DFT results

Crystal	Symmetry	Case	Method	Result
orthorhombic Ca3S2Se	Immm	-	r2SCAN	bulk modulus B0 58 GPa
Ga6As3P2Sb	Cm	-	LC-ωPBE	strong-absorption onset (α = 10 μm⁻¹) 5.866 eV; reflectivity R(λ = 589 nm) 19.99 %; refractive index n (λ = 589 nm) 2.617; 589 nm extinction coefficient 0.000; refractive index n (λ = 193 nm) 4.114; 193 nm extinction coefficient 0.721
cubic AuIn2	Fm-3m	-	r2SCAN	density of states at the Fermi energy including spin-orbit interaction 0.32 per eV per atom
monoclinic AlNaNpO5	C2/c	-	r²SCAN+U	2p orbital population per O atom (occupied states) 4.8; barycentre of the filled part of the O 2p band referenced to the valence band edge Ev -1.96 eV
BaSrS2	P63/mmc	-	r²SCAN+rVV10	VB1–VB2 splitting 0.34 eV
double perovskite Sr2AlTaO6	Fm-3m	holes	HSE06 with spin–orbit coupling	absolute Seebeck coefficient S(T = 600 K) at doping level N = 1e+18 cm⁻³ 796 μV/K; absolute Seebeck coefficient S(T = 600 K) at doping level N = 1e+19 cm⁻³ 598 μV/K; absolute Seebeck coefficient S(T = 600 K) at doping level N = 1e+20 cm⁻³ 400 μV/K; absolute Seebeck coefficient S(T = 600 K) at doping level N = 1e+21 cm⁻³ 208 μV/K
rhombohedral In3K2Na2O8Sc	R-3m	-	r2SCAN	magnetic moment 0.00 μ_B/atom
Im-3m Ta(100) on Fm-3m CaF2(111), fit 2	-	-	r²SCAN+rVV10	minimum interfacial distance 2.24 angstrom; interface dipole barrier 2.04 eV